At the r2SCAN+D3(BJ)-ATM level, a free-standing 2D crystal of triclinic PdSe$_{6}$I$_{2}$ (P$\bar{1}$) (layer count 2) shows a mean electron mass of 2.05 electron masses.

At the r2SCAN with HSE06 band edges level, a Hf-for-Nd substitution (Hf$_{Nd}$) in monoclinic Nd(IO$_{3}$)$_{3}$ (P2$_{1}$/c) (in equilibrium with the competing phases the host would decompose into) shows a formation energy with Fermi level at valence band top (charge 0) of 3.15 eV and a formation energy with Fermi level at valence band top (charge -1) of 5.83 eV.

At the MACE-MPA-0 (machine-learned potential) level, HfZr5VSb2 (Amm2) shows a shear modulus (Hill average) of 49.07 GPa, a Young's modulus (Hill average) of 127.3 GPa, a highest zone-centre vibration of the computed cell of 202.9 cm⁻¹, an energy of mixing from Zr6VSb2 and Hf6VSb2 in the P-62m structure of 8.789 meV/atom, a Poisson's ratio (Hill average) of 0.297 and a longitudinal speed of sound in a polycrystal of 4.629 km/s.

At the r2SCAN level, cubic Zr$_{4}$GeSb$_{3}$ (Pm$\bar{3}$m) shows a net moment of 0.0 μB per atom.

At the r2SCAN+rVV10 level, amorphous Al54Ba25Si16B5 oxide (remark: a learned potential made the glass) shows a Cahill-Pohl minimum thermal conductivity at 300 K of 0.90 W/(m K), a Cahill-Pohl minimum thermal conductivity at high temperature of 1.0 W/(m K), a longitudinal speed of sound of 5.22 km/s and a transverse speed of sound of 2.79 km/s.

At the r2SCAN, by a search for non-collinear orders level, trigonal MnHfN$_{2}$ (P3m1) shows a net moment with spins free to turn of 0.00 μB per formula unit.

According to r2SCAN, orthorhombic Mg$_{5}$Au$_{6}$In (Immm) has a volume of 18 Å³ per atom.

At the r2SCAN+rVV10 level, triclinic RbSiSe$_{3}$ (P$\bar{1}$) shows a volume of 30 Å³ per atom.

According to r2SCAN and r2SCAN+rVV10, monoclinic C$_{4}$H$_{2}$N$_{5}$O$_{6}$Rb (Pc) has a static permittivity of 4.

At the r2SCAN+D3(BJ) level, a P-for-S substitution (P$_{S}$) (4-fold site) in orthorhombic Bi$_{2}$OS$_{2}$ (Cmme) (sublattice concentration 1/12) shows a substitution energy of 2.0 eV.

At the r2SCAN level, orthorhombic MnFe$_{6}$B$_{2}$ (Immm) shows a net moment of 2.0 μB per atom.

According to r2SCAN+U, tetragonal BaMn$_{2}$V$_{2}$O$_{8}$ (I4$_{1}$/acd) has a bulk over shear modulus of 2.11, a longitudinal sound speed of 5.49 km/s, a transverse sound speed of 2.96 km/s, a mean sound speed of 3.30 km/s, a Debye temperature of 416 K and a minimum lattice thermal conductivity of 1.1 W/(m K).

According to r2SCAN, MgAgGa6 (Cmmm) has a nearest neighbours (Ga–Ga) of 2.65 Å, a nearest neighbours (Ag–Ga) of 2.70 Å and a nearest neighbours (Mg–Ga) of 2.90 Å.

According to r2SCAN+rVV10, monoclinic PbAcCuS$_{3}$ (P2$_{1}$/m) has an electron mass (along b) of 0.56 m_e, an electron mass (at 3° from the normal to the ab plane) of 0.97 m_e and an electron mass (at 3° from a) of 3.1 m_e.

At the PBEsol level, cubic NaLi$_{3}$O$_{2}$ (Pn$\bar{3}$m) shows a highest zone-centre vibration of the computed cell of 574.8 cm⁻¹, a shear modulus (Hill average) of 15.06 GPa, a Young's modulus (Hill average) of 42.18 GPa and a Poisson's ratio (Hill average) of 0.401.

According to r2SCAN+rVV10, triclinic C$_{15}$H$_{13}$Br$_{3}$N$_{2}$O$_{3}$ (P$\bar{1}$) has a mean Bader charge (C) of 0.20 e, a mean Bader charge (H) of 0.20 e, a mean Bader charge (O) of -1.21 e, a mean Bader charge (N) of -0.85 e and a mean Bader charge (Br) of -0.08 e.

At the HSE06 level, monoclinic Cs$_{5}$Np$_{2}$F$_{12}$ (C2/m) shows a theoretical band gap of 0.2 eV.

According to r2SCAN, hexagonal Sc$_{6}$MgBi$_{2}$ (P$\bar{6}$2m) has a resistivity times mean free path along worst axis of 40.1 ×10⁻¹⁶ Ω m².

At the r2SCAN+rVV10 level, tetragonal Cs$_{4}$ZrTe$_{4}$ (P4$_{2}$/nmc) shows a mean Bader charge (Cs) of 0.77 e, a mean Bader charge (Zr) of 1.70 e and a mean Bader charge (Te) of -1.20 e.

According to r2SCAN+U, triclinic CaFe$_{2}$(P$_{2}$O$_{7}$)$_{2}$ (P$\bar{1}$) has an energy above hull of 0.0 meV/atom and a density of 3.29 g/cm³.

At the r2SCAN+U level, rhombohedral CoSnO$_{3}$ (R3c) (at 300 kelvin) shows a cubic forces at classical thermal displacements percent of harmonic of 15, a four phonon percent of heat carrying phonons scattering of 5 and a tunnelling percent of conductivity of 2.

According to r2SCAN+U+rVV10, monoclinic Cu$_{3}$(SeO$_{3}$)$_{2}$Br$_{2}$ (C2/m) has a Curie Weiss temperature of -302 K.

According to r2SCAN+rVV10, Pm-3m PrMg(110) on Fm-3m CrN(100) has a shortest distance across of 2.18 Å and an interface dipole of -0.51 eV.

At the r2SCAN level, hexagonal La$_{3}$Co$_{2}$In$_{4}$ (P$\bar{6}$) (remark: With all its spins parallel, the crystal lies 83 meV per spin above this order in r2SCAN, which is far more than in the model. So its spins don't follow the model, and none of these values can be relied on) shows a Curie Weiss temperature of 87 K.